First-principles data

[r²SCAN with HSE06's shift] amorphous Sb34Ge19Se24Te23 (remark: a learned potential made the glass): refractive index at 1550 nm = 4.381
[r²SCAN with HSE06's shift] Ge-Te-As glass (36 at.% Te and 20 at.% As, balance Ge) (remark: a learned potential made the glass): refractive index at 1550 nm = 4.519
[r²SCAN with HSE06's shift] Se-Ge glass (34 at.% Ge, balance Se) (remark: a learned potential made the glass): refractive index at 1550 nm = 2.530